First-principles data

HSE06 gives Be2GaPN4 in I-4 a magnetic moment per formula unit of 0.00 μB.
r2SCAN predicts that Mn5O8 in C2/m has a magnetic moment per formula unit of 0.00 μB.